Within r2SCAN+U, CaNiS2O8 (#12) is found to have a pressure shift rate of the highest-frequency vibrational mode of 4.3 cm-1/GPa, a γi of the highest-frequency mode of 0.22, a lowest mode Grüneisen parameter γi, excluding modes below 50 cm-1 of 0.11 and a volumetric elastic modulus of 64 GPa.
barium ruthenium oxide (Ba3Ru2O9) (#167) was studied in r2SCAN, where its pressure shift rate of the highest-frequency vibrational mode equals 3.7 cm-1/GPa, its γi of the highest-frequency mode equals 0.38, its lowest mode Grüneisen parameter γi, excluding modes below 50 cm-1 equals 0.15 and its volumetric elastic modulus equals 80 GPa.
thallium ytterbium sulfide (TlYbS2) (#166) was studied in r2SCAN, where its pressure shift rate of the highest-frequency vibrational mode equals 3.4 cm-1/GPa, its γi of the highest-frequency mode equals 0.65, its lowest mode Grüneisen parameter γi, excluding modes below 50 cm-1 equals 0.65 and its volumetric elastic modulus equals 48 GPa.